Q: What does r2SCAN with spin–orbit coupling give for Ni12Ga3Ge in P4/mmm?
A: The magnetocrystalline anisotropy K is 0.0080 MJ/m³, the magnetocrystalline anisotropy (MCA) is 0.0007 meV per magnetic atom and the spin magnetisation is 0.22 T.

Task: estimate the HSE06 result for PtPd2Al in P4/mmm.
Answer: lowest zone-center optical phonon frequency (negative if imaginary) 108.7 cm⁻¹

Q: What does r2SCAN give for Sr2Ni5Cu5 in Pmmm?
A: The resistivity–mean free path product along the worst axis is 17.7 ×10⁻¹⁶ Ω m² and the transport spin polarization P_t is 26 %.

Q: What does r2SCAN give for Y2Pt8Sb in Amm2?
A: The Y-4d N(E_F) per eV per Y atom is 0.26, the Pt-5d N(E_F) per eV per Pt atom is 0.35, the Sb-5s N(E_F) per eV per Sb atom is 0.062 and the Sb-5p N(E_F) per eV per Sb atom is 0.29.

Task: estimate the r2SCAN+U+rVV10 result for InTiSn2Cl8 in P-1.
Answer: hole effective mass at 25° from [11−1] 2.5 mₑ, hole effective mass at 12° from [011] 4.9 mₑ and hole effective mass at 19° from [1−11] 8.6 mₑ

Q: What does r2SCAN+rVV10 give for AgIn3P2Se2 in P-4m2?
A: The electron mass m* in the basal (ab) plane is 0.069 mₑ and the electron effective mass m_e* along the c direction is 0.090 mₑ.

Q: What does HSE06 with spin–orbit coupling give for hole-type charge carriers in MgGa2SnO6 in R3?
A: The maximum S²σ/τ at room temperature is 23 ×10¹⁰ W/(m K² s), the maximum S²σ/τ at 600 K is 40 ×10¹⁰ W/(m K² s) and the maximum S²σ/τ at 900 K is 44 ×10¹⁰ W/(m K² s).

Q: What does r2SCAN+U give for CeAc2CrO6 in Fm-3m?
A: The average partial charge on cerium by Bader partitioning is 1.98 e, the average partial charge on chromium by Bader partitioning is 1.87 e, the average partial charge on actinium by Bader partitioning is 2.24 e and the average partial charge on oxygen by Bader partitioning is -1.39 e.

Task: estimate the HSE06 with spin–orbit coupling result for electrons as charge carriers in PtSnS4 in P2/m.
Answer: S (600 K, doping 1e+18 cm⁻³) -681 μV/K, S (600 K, doping 1e+19 cm⁻³) -484 μV/K, S (600 K, doping 1e+20 cm⁻³) -292 μV/K and S (600 K, doping 1e+21 cm⁻³) -133 μV/K

Task: estimate the HSE06 result for GaAlBAs3 in Imm2.
Answer: heat of formation -0.21 eV atom⁻¹

Task: estimate the PET-OMat-S (machine-learned potential) result for Fe2Co2PtNi in P4/mmm.
Answer: arithmetic mean of the Voigt and Reuss shear moduli 50.72 GPa, modulus of elasticity (Hill average) 138.9 GPa, stiffness matrix element C11 196.7 GPa, stiffness matrix element C12 180.9 GPa, stiffness matrix element C13 157.0 GPa and stiffness matrix element C33 218.1 GPa

Task: estimate the r2SCAN+rVV10 with HSE06 band edges result for oxygen on the fluorine site (O(F)) in C16H8F4N2S2 in P2_1/c (reduced coordinates (0.17, 0.05, 0.11), position 4e).
Answer: (0/-1) CTL above the VBM 1.83 eV and (0/-1) CTL below the CBM 1.98 eV

Task: estimate the r2SCAN+U result for Y2CrTiO6 in P2_1/c.
Answer: d ln M/d ln V 0.24 and bulk modulus 199 GPa

Task: estimate the PBEsol result for Y2Ge5 in Pmmn.
Answer: calculated electronic band gap 0.00 eV

Q: What does r2SCAN give for Zn2GeSe4 in I-42m (at 300 kelvin)?
A: The third-order force as a percentage of the second-order force for classical thermal displacements is 19, the percent of heat-carrying phonon scattering due to four-phonon processes is 9 and the tunnelling contribution as a percentage of thermal conductivity is 1.

Q: What does r2SCAN give for MoCoB in Pnma?
A: The free-carrier plasma frequency is 1.9 eV, the square root of the mean-square Fermi velocity is 0.26 ×10⁶ m/s, the logarithmic moment ω_ln of the Eliashberg function is 31 meV, the root-mean-square phonon energy ħω_2 weighted by electron–phonon coupling is 37 meV, the Eliashberg function moment 2∫ω α²F(ω) dω is 160 meV² and the phonon energy ħω where cumulative λ(ω) reaches λ/2 is 29 meV.